Computed values

crystal  symmetry  system  method  energy relative to the P3m1 order with 20% unlike pairs [meV/atom]
MgCdHg2Se4  P3m1  P3m1 order with 30% unlike pairs  r2SCAN  1.809